{"formula": "CaRuO₃", "sg": "R-3c", "xc": "DFT (r2SCAN)", "density of states at the Fermi energy [per eV per atom]": 0.33}
{"formula": "Fe2Ni9Ag", "sg": "P4/mmm", "xc": "DFT (r2SCAN)", "density of states at the Fermi energy [per eV per atom]": 0.64}